Simulation summary

rev-vdW-DF2 predicts that GaO2Tl in P4mm, No. 99 has a cell volume (Z = 1) of 72.96 Å³ and a volume per atom of 18.24 Å³. r2SCAN+rVV10 predicts that Ce3K3S8Tl in R-3m, No. 166 has a cell volume (hexagonal axes) of 1279 Å³ and a number of atoms in the cell of 45. r2SCAN gives NaRhP in P4/nmm a cell volume (6 atoms) of 105.1 Å³. r2SCAN gives As8P8Te4 in P21/c, No. 14 a cell volume of 1159 Å³ and a number of atoms in the cell of 40. r2SCAN predicts that Au3La3Y2 in Immm, No. 71 has a cell volume (16 atoms) of 453.2 Å³. PET-OMat-S (machine-learned potential) predicts that Cd2Ge3 in C2/m has a cell volume (10 atoms) of 217.7 Å³. PET-OMat-S (machine-learned potential) predicts that Ba2Au2Zn in Immm has a cell volume of 311.8 Å³ and a number of atoms in the cell of 10. EAM (force field) predicts that Fe2Ni8PdPt in P2/m, No. 10 has a cell volume (Z = 1) of 137.9 Å³. r2SCAN gives Sc3TaN4 in P63/mmc a cell volume of 175.8 Å³, a number of formula units Z of 2 and a volume per atom of 10.99 Å³. PET-OMat-S (machine-learned potential) predicts that MnFeCo2Ni4 in Pmm2 has a cell volume (8 atoms) of 88.97 Å³ and a volume per atom of 11.12 Å³. PBE predicts that PtSi5W3 in Imm2, No. 44 has a cell volume (Z = 2) of 255.7 Å³. PBEsol predicts that CsK2Sb (cesium potassium antimonide) in Fm-3m, No. 225 has a cell volume (16 atoms) of 625.9 Å³ and a volume per atom of 39.12 Å³. PBEsol gives Ni3Y2 in Cmce, No. 64 a cell volume of 337.0 Å³ and a number of formula units Z of 4. r2SCAN+D3(BJ) predicts that AuGaSSe in R3m, No. 160 has a cell volume (hexagonal axes) of 566.8 Å³, a number of atoms in the cell of 24 and a volume per atom of 23.62 Å³. r2SCAN predicts that BaAg2Sb2 in I4/mmm has a cell volume of 277.6 Å³ and a number of atoms in the cell of 10. PET-OMat-S (machine-learned potential) gives KTlS in P3m1 a cell volume (3 atoms) of 101.8 Å³. r2SCAN predicts that Li3PS4 (lithium thiophosphate) in I-42m, No. 121 has a cell volume (16 atoms) of 311.1 Å³ and a volume per atom of 19.45 Å³. PBEsol gives Zr2N in P42/mnm a cell volume of 94.32 Å³ and a number of formula units Z of 2. MACE-MPA-0 (machine-learned potential) gives AgCu8 in I4/mmm, No. 139 a cell volume (18 atoms) of 229.3 Å³. r2SCAN gives Mg3BN3 (magnesium boron nitride) in P63/m, No. 176 a cell volume (14 atoms) of 141.1 Å³. PBEsol predicts that Li2NaO3 in Amm2, No. 38 has a cell volume (24 atoms) of 241.4 Å³. r2SCAN gives BaVS3 (barium vanadium sulfide) in Fdd2, No. 43 a cell volume of 1849 Å³ and a number of formula units Z of 16. N12-SX predicts that AgAuGeSe4Zn in I-4, No. 82 has a cell volume of 396.9 Å³ and a number of formula units Z of 2. r2SCAN gives Cr2GeC MAX phase in P63/mmc a cell volume of 95.36 Å³ and a number of formula units Z of 2.